{"formula": "Fe6MgLa12", "sg": "Im-3", "xc": "r2SCAN meta-GGA", "electron population outside the atomic regions per formula unit": 0.41}
{"formula": "Er2OBr3", "sg": "C2/m", "xc": "r2SCAN+rVV10", "electron population outside the atomic regions per formula unit": 0.14}
{"formula": "RuY3La", "sg": "P-1", "xc": "r2SCAN meta-GGA", "electron population outside the atomic regions per formula unit": 0.07}
{"formula": "Hf8Al", "sg": "I4/mmm", "xc": "r2SCAN meta-GGA", "electron population outside the atomic regions per formula unit": 0.08}
{"formula": "Mg3Y3C", "sg": "Fd-3m", "xc": "r2SCAN meta-GGA", "electron population outside the atomic regions per formula unit": 0.03}